Computed values

[SevenNet-l3i5 (machine-learned potential)] Zr3Fe6Sn2C (space group P-3m1): unit cell volume = 182.5 Å³, number of atoms in the cell = 12
[DFT-PBE] InGa4As5 (space group Imm2): unit cell volume (20 atoms) = 497.6 Å³
[r2SCAN+rVV10] CaSn(OH)2S2 (space group P-3m1): unit cell volume = 126.2 Å³, number of atoms in the cell = 8
[r2SCAN+rVV10] CsCuTeBr6 (space group C2): unit cell volume (18 atoms) = 650.5 Å³, volume per atom = 36.14 Å³
[MACE-MPA-0 (machine-learned potential)] Ta6ZrSiC4 (space group P-6m2): conventional cell volume = 162.3 Å³, number of formula units Z = 1
[DFT-r2SCAN] GaAlSb2 (space group P-4m2): volume of the conventional unit cell = 116.9 Å³, number of formula units Z = 1
[DFT-r2SCAN] NiCuZnAl (space group Cmm2): unit cell volume = 97.24 Å³, number of formula units Z = 2
[GFN1-xTB (tight binding)] Al3PAs2 (space group Cmc21): cell volume V = 515.7 Å³, number of atoms in the cell = 24, volume per atom = 21.49 Å³
[PET-MAD-S 1.6 (machine-learned potential)] Be2HgZnTe4 (space group P3m1): cell volume = 217.3 Å³, number of formula units Z = 1
[DFT-PBEsol] LuZr2B6 (space group R-3m): volume of the conventional unit cell (hexagonal axes, 27 atoms) = 278.6 Å³
[DFT-r2SCAN] Y5Cl (space group P-3m1): volume of the conventional unit cell (6 atoms) = 181.8 Å³
[r2SCAN+rVV10] CrSe (chromium monoselenide) (space group P4/nmm): volume of the conventional unit cell (Z = 2) = 85.92 Å³
[DFT-PBE] GaAlP2 (space group Pmc21): volume of the unit cell = 166.9 Å³, number of formula units Z = 2
[MACE-MPA-0 (machine-learned potential)] Hf2TaNbCr2N6 (space group C2): unit-cell volume = 253.2 Å³, number of formula units Z = 2
[SOGGA] Al4SeS5 (space group P1): conventional cell volume = 216.0 Å³, number of formula units Z = 1
[r2SCAN-L] NbTiZnIn (space group P4mm): cell volume (Z = 1) = 69.80 Å³